Calculated properties

Fm-3m SrF2(111) on R-3m KLaS2(0001); r²SCAN+rVV10 with HSE06 band edges; barrier height for holes going from SrF$_{2}$ to KLaS$_{2}$ -4.63 eV; barrier height for electrons going from KLaS$_{2}$ to SrF$_{2}$ 1.00 eV
RbN$_{3}$(100) (I4/mcm) grown on CdSe(10$\bar{1}$0) (P6$_{3}$mc); r²SCAN+rVV10 with HSE06 band edges; barrier height for holes going from RbN$_{3}$ to CdSe -0.925 eV; barrier height for electrons going from CdSe to RbN$_{3}$ 3.18 eV
MgSiAs$_{2}$(101) (I$\bar{4}$2d) grown on CdS(110) (F$\bar{4}$3m); r²SCAN+rVV10 with HSE06 band edges; barrier height for holes going from MgSiAs$_{2}$ to CdS 0.88 eV; barrier height for electrons going from CdS to MgSiAs$_{2}$ 0.53 eV
SiO$_{2}$(101) (P4$_{3}$2$_{1}$2) grown on CuInS$_{2}$(110) (I$\bar{4}$2d); r²SCAN+rVV10 with HSE06 band edges; barrier height for holes going from SiO$_{2}$ to CuInS$_{2}$ -3.03 eV; barrier height for electrons going from CuInS$_{2}$ to SiO$_{2}$ 3.37 eV
PbF$_{2}$(110) (Fm$\bar{3}$m) grown on MoSe$_{2}$(0001) (P6$_{3}$/mmc); r²SCAN+rVV10 with HSE06 band edges; barrier height for holes going from PbF$_{2}$ to MoSe$_{2}$ -1.69 eV; barrier height for electrons going from MoSe$_{2}$ to PbF$_{2}$ 2.34 eV
AlAs(110) (F$\bar{4}$3m) grown on InSb(110) (F$\bar{4}$3m); r²SCAN+rVV10 with HSE06 band edges; barrier height for holes going from AlAs to InSb -0.95 eV; barrier height for electrons going from InSb to AlAs 0.94 eV
RbTmS$_{2}$(0001) (R$\bar{3}$m) grown on Zn$_{3}$Mo$_{2}$O$_{9}$(001) (P2$_{1}$/m); r²SCAN+rVV10 with HSE06 band edges (remark: 4f levels left out); barrier height for holes going from RbTmS$_{2}$ to Zn$_{3}$Mo$_{2}$O$_{9}$ 3.68 eV; barrier height for electrons going from Zn$_{3}$Mo$_{2}$O$_{9}$ to RbTmS$_{2}$ 2.45 eV
R-3m RbLaS2(10-14) on P-4m2 Si3Ge(112) [diamond structure (110)]; r²SCAN+rVV10 with HSE06 band edges; barrier height for holes going from RbLaS$_{2}$ to Si$_{3}$Ge -2.25 eV; barrier height for electrons going from Si$_{3}$Ge to RbLaS$_{2}$ 0.356 eV
GaAs(110) (F$\bar{4}$3m) grown on Bi$_{2}$S$_{3}$(100) (Pnma); r²SCAN+rVV10 with HSE06 band edges; barrier height for holes going from GaAs to Bi$_{2}$S$_{3}$ 1.55 eV; barrier height for electrons going from Bi$_{2}$S$_{3}$ to GaAs 1.23 eV
Fe$_{2}$O$_{3}$(0001) (R$\bar{3}$c) grown on TeO$_{2}$(101) (P4$_{1}$2$_{1}$2); r²SCAN+rVV10 with HSE06 band edges; barrier height for holes going from Fe$_{2}$O$_{3}$ to TeO$_{2}$ 1.04 eV; barrier height for electrons going from TeO$_{2}$ to Fe$_{2}$O$_{3}$ 0.354 eV
Pmn21 Ag3AsS4(010) on I4/mmm Cs2HgO2(101); r²SCAN+rVV10 with HSE06 band edges; barrier height for holes going from Ag$_{3}$AsS$_{4}$ to Cs$_{2}$HgO$_{2}$ -0.923 eV; barrier height for electrons going from Cs$_{2}$HgO$_{2}$ to Ag$_{3}$AsS$_{4}$ -2.74 eV
K$_{3}$OI(110) (Pm$\bar{3}$m) grown on Ta$_{2}$O$_{5}$(100) (C2/c); r²SCAN+rVV10 with HSE06 band edges; barrier height for holes going from K$_{3}$OI to Ta$_{2}$O$_{5}$ 3.08 eV; barrier height for electrons going from Ta$_{2}$O$_{5}$ to K$_{3}$OI 0.75 eV
Pnma LaYO3(110) on P63mc ZnO(11-20); r²SCAN+rVV10 with HSE06 band edges; barrier height for holes going from LaYO$_{3}$ to ZnO 0.10 eV; barrier height for electrons going from ZnO to LaYO$_{3}$ 3.94 eV
Mg$_{2}$PN$_{3}$(100) (Cmc2$_{1}$) grown on AlSb(110) (F$\bar{4}$3m); r²SCAN+rVV10 with HSE06 band edges; barrier height for holes going from Mg$_{2}$PN$_{3}$ to AlSb -1.64 eV; barrier height for electrons going from AlSb to Mg$_{2}$PN$_{3}$ 1.95 eV
P21/c Ag2SiS3(10-1) on P-3m1 BaMg2As2(0001); r²SCAN+rVV10 with HSE06 band edges; barrier height for holes going from Ag$_{2}$SiS$_{3}$ to BaMg$_{2}$As$_{2}$ -1.93 eV; barrier height for electrons going from BaMg$_{2}$As$_{2}$ to Ag$_{2}$SiS$_{3}$ -0.998 eV
CuBr(110) (F$\bar{4}$3m) grown on AgInS$_{2}$(110) (I$\bar{4}$2d); r²SCAN+rVV10 (remark: this method missed its lab check); barrier height for holes going from CuBr to AgInS$_{2}$ 1.10 eV; barrier height for electrons going from AgInS$_{2}$ to CuBr 1.18 eV